{"compound": "NaTlZnF6", "space_group": "P-31c", "method": "hybrid DFT (HSE06)", "theoretical band gap [eV]": 4.93}
{"compound": "AuPa(PO4)2", "space_group": "#12", "method": "hybrid DFT (HSE06)", "theoretical band gap [eV]": 3.02}
{"compound": "CaSb2Te4", "space_group": "#166", "method": "hybrid DFT (HSE06)", "theoretical band gap [eV]": 0.87}
{"compound": "C11H14ClN3O", "space_group": "#4", "method": "r2SCAN+rVV10", "theoretical band gap [eV]": 3.43}
{"compound": "Li4MgPtS4", "space_group": "C2/m", "method": "HSEsol", "theoretical band gap [eV]": 2.19}
{"compound": "PtCu4Ga(10-10) slab", "space_group": "#164", "system": "7.2 Å thick", "method": "AM05", "theoretical band gap [eV]": 0.00}
{"compound": "ordered Mg0.5Zn0.5Se", "space_group": "#31", "method": "GW (G0W0 from r2SCAN)", "theoretical band gap [eV]": 3.54}
{"compound": "MnAuSn2", "space_group": "#164", "method": "hybrid DFT (HSE06)", "theoretical band gap [eV]": 0.00}
{"compound": "Al2TeS4", "space_group": "#12", "method": "PBEsol+D3(BJ)", "theoretical band gap [eV]": 1.51}
{"compound": "Nb2Cr3Ga", "space_group": "#166", "method": "DFT (r2SCAN)", "theoretical band gap [eV]": 0.00}
{"compound": "Ti2Se", "space_group": "#194", "system": "-1.2% equibiaxial strain in (0001)", "method": "LAK", "theoretical band gap [eV]": 0.00}
{"compound": "AgTe3", "space_group": "R-3m", "method": "DFT (r2SCAN)", "theoretical band gap [eV]": 0.00, "experimental value": "AgTe3 (phase not stated): band gap = 0 eV (a metal, no gap)"}
{"compound": "pyrochlore Y2Hf2O7", "space_group": "Fd-3m", "method": "GW (G0W0 from r2SCAN)", "theoretical band gap [eV]": 5.40}
{"compound": "HgTl2PbBr4", "space_group": "#12", "method": "PBEsol+D3(BJ)", "theoretical band gap [eV]": 1.71}
{"compound": "NpO3F2", "space_group": "C2/m", "method": "hybrid DFT (HSE06)", "theoretical band gap [eV]": 2.17}
{"compound": "RuCo2Pt2Al5", "space_group": "Amm2", "method": "SOGGA", "theoretical band gap [eV]": 0.00}
{"compound": "Ba2Ca3Bi4", "space_group": "#14", "method": "hybrid DFT (HSE06)", "theoretical band gap [eV]": 0.56}
{"compound": "Ba3O2Te", "space_group": "#139", "method": "DD-r2SCANH with spin-orbit coupling", "theoretical band gap [eV]": 3.24}
{"compound": "indium(II) sulfide", "space_group": "#225", "method": "r2SCAN+D3(BJ)", "theoretical band gap [eV]": 0.00, "experimental value": "InS (orthorhombic, Pnnm): band gap = 1.9 eV"}
{"compound": "Fr2RaP2O6", "space_group": "#166", "method": "hybrid DFT (HSE06)", "theoretical band gap [eV]": 5.37}
{"compound": "BaMg6Zn2", "space_group": "#123", "method": "DFT (r2SCAN)", "theoretical band gap [eV]": 0.00}
{"compound": "molybdic oxide", "space_group": "#33", "method": "GW (G0W0 from r2SCAN)", "theoretical band gap [eV]": 3.38, "experimental value": "MoO3 (Pnma): band gap = 2.9 eV (direct)"}
{"compound": "La3Ni2O7", "space_group": "Cmcm", "method": "hybrid DFT (HSE06)", "theoretical band gap [eV]": 1.96}
{"compound": "cesium hexachloroprotactinate(IV)", "space_group": "#225", "method": "hybrid DFT (HSE06)", "theoretical band gap [eV]": 3.41}
{"compound": "Sr2SnS3Se", "space_group": "#40", "method": "PBEsol+D3", "theoretical band gap [eV]": 2.10}
{"compound": "Na2ZnSiTe4", "space_group": "#121", "method": "r2SCAN+rVV10", "theoretical band gap [eV]": 0.77}
{"compound": "Cd2Zn4S5Te", "space_group": "#143", "system": "-3% equibiaxial strain in (0001)", "method": "evGW0@r2SCAN", "theoretical band gap [eV]": 2.92}
{"compound": "CaRh4As12", "space_group": "#204", "method": "DFT (r2SCAN)", "theoretical band gap [eV]": 0.00}
{"compound": "NiTa2Se6", "space_group": "C2/m", "system": "at 2 GPa", "method": "r2SCAN+rVV10", "theoretical band gap [eV]": 0.00}
{"compound": "ScFeSi", "space_group": "Pnma", "method": "DFT (r2SCAN)", "theoretical band gap [eV]": 0.00}
{"compound": "CaCd7Al4As4S8", "space_group": "#160", "method": "hybrid DFT (HSE06)", "theoretical band gap [eV]": 2.11}
{"compound": "half-Heusler ZrPtSn", "system": "ε_[001] = +3%, uniaxial", "method": "DFT (r2SCAN)", "theoretical band gap [eV]": 1.04}